First-principles data

HfSiO4 (Cmmm), +2.4% biaxial strain in the (001) plane, other dimensions held
functional: GW (G0W0 from PBE)
theoretical minimum direct band gap: 3.476 eV

ScInO3 (R-3), biaxially strained by +0.5% in the (0001) plane
functional: DFT-HSE06
theoretical minimum direct band gap: 4.562 eV

zinc blende BeSe (F-43m)
functional: GW (G0W0 from PBE)
theoretical minimum direct band gap: 5.784 eV
experiment: smallest direct gap 5.5 eV (zincblende, direct gap at zone centre)

SrAlSiH (P3m1)
functional: HSE06@PBE
theoretical minimum direct band gap: 1.733 eV